DFT results

Y3Mg2Cu3Tl [Amm2]; DFT-r2SCAN; conventional cell volume 382.5 Å³; number of formula units Z 2; volume per atom 21.25 Å³
trigonal HgAu4Cs4 [P-3m1]; DFT-PBE; volume of the conventional unit cell 499.2 Å³; number of atoms in the cell 9
trigonal HfLi2P2 [P-3m1]; r2SCAN+rVV10; cell volume V 83.10 Å³; number of atoms in the cell 5
Cs2BiF6 [Fm-3m]; SevenNet-0 (machine-learned potential); unit-cell volume 892.6 Å³; number of atoms in the cell 36
rhombohedral BiMgBaI [R-3m]; r2SCAN+rVV10; unit cell volume (hexagonal axes) 955.9 Å³; number of formula units Z 6; volume per atom 39.83 Å³
hexagonal Hf2PN [P6_3/mmc]; DFT-r2SCAN; cell volume V 116.4 Å³; number of atoms in the cell 8; volume per atom 14.55 Å³
tetragonal CrTi2B2 [P4/mbm]; DFT-r2SCAN; cell volume V (10 atoms) 107.5 Å³
Au3TeSe3Br [R3m]; DFT-r2SCAN; volume of the conventional unit cell (hexagonal axes) 680.8 Å³; number of atoms in the cell 24
tetragonal SiO2 [I-4]; DFT-PBE; unit cell volume 395.0 Å³; number of formula units Z 8
CoV2S4 [C2/m]; PET-OMat-S (machine-learned potential); unit cell volume (Z = 2) 201.6 Å³
trigonal Zr6K2C3O6 [P-31m]; DFT-r2SCAN; volume of the conventional unit cell 250.6 Å³; number of atoms in the cell 17
tetragonal ZnAu3Pd12 [P4/mmm]; DFT-r2SCAN; unit cell volume 244.5 Å³; number of atoms in the cell 16
Co [Im-3m]; SevenNet-l3i5 (machine-learned potential); unit cell volume 21.97 Å³; number of atoms in the cell 2; volume per atom 10.99 Å³
rhombohedral Ga5InNP4As [R3]; DFT-HSE06; unit cell volume (hexagonal axes, Z = 3) 712.1 Å³; volume per atom 19.78 Å³
Ti4CS [I-4m2]; DFT-PBE; cell volume V 185.6 Å³; number of formula units Z 2
orthorhombic GaHfSi [Imma]; DFT-PBEsol; unit cell volume 190.2 Å³; number of formula units Z 4
triclinic Au2KFrCl6 [P1]; HSEsol; unit cell volume 308.4 Å³; number of atoms in the cell 10
Hf3N4 [Fd-3m]; TM; unit cell volume 731.4 Å³; number of formula units Z 8
tetragonal In3Zn4MgCa2 [P-4m2]; DFT-r2SCAN; volume of the conventional unit cell 224.0 Å³; number of formula units Z 1
cubic NbHfCaKO6 [F-43m]; DFT (LDA); volume of the conventional unit cell (40 atoms) 510.0 Å³
Pb3CdTe4 [R-3m]; r2SCAN+rVV10; unit cell volume (hexagonal axes, Z = 3) 777.4 Å³; volume per atom 32.39 Å³
cubic SnTe2 [Fd-3m]; rSCAN; volume of the unit cell (48 atoms) 1620 Å³; volume per atom 33.75 Å³
orthorhombic Ta2Eu2O7 [Cmcm]; PBE+U; unit cell volume 634.0 Å³; number of atoms in the cell 44
monoclinic Al2Ga3As5 [C2/m]; DFT-PBEsol; unit-cell volume 370.5 Å³; number of formula units Z 2
hexagonal PdLi2 [P6/mmm]; DFT-r2SCAN; volume of the unit cell (Z = 1) 41.46 Å³; volume per atom 13.82 Å³
cubic Nb3Ti [Fm-3m]; DFT-r2SCAN; unit-cell volume 283.8 Å³; number of atoms in the cell 16
BeCu2SiTeSe3 [Cm]; PET-OMat-S (machine-learned potential); conventional cell volume (Z = 2) 342.8 Å³; volume per atom 21.42 Å³
Te3I [R-3m]; rev-vdW-DF2; unit cell volume (hexagonal axes) 824.2 Å³; number of formula units Z 6
trigonal Rb3BrI2 [P-3m1]; DFT-r2SCAN; volume of the conventional unit cell 284.9 Å³; number of formula units Z 1
La2ScTiO6 [Fm-3m]; DFT-PBEsol; cell volume V (Z = 4) 499.4 Å³
triclinic InAsS3Se [P1]; PET-OMAD-S (machine-learned potential); unit cell volume 155.1 Å³; number of formula units Z 1
orthorhombic ZnNiLa [Pnma]; DFT-r2SCAN; unit cell volume (Z = 4) 233.4 Å³